| Crystal | Space group | Method | Electronic density of states at the Fermi level N(E_F) [per eV per atom] |
|---|---|---|---|
| V₄Cr₃Pt | P4/mmm | r²SCAN | 0.64 |